DFT results

Calculations on La vacancy in rhombohedral LaAlO3 (R-3c) with r²SCAN with HSE06 band edges yield a full width at half maximum of the emission band at room temperature for electron capture at charge -2 of 0.68 eV.
With r²SCAN+rVV10, we obtain for Pd(NO3)2·2H2O (P21/c) an E above hull of 5 meV/atom, a crystal binding energy relative to isolated atoms of 3.73 eV atom⁻¹ and a ρ_calc of 3.03 g/cm^3.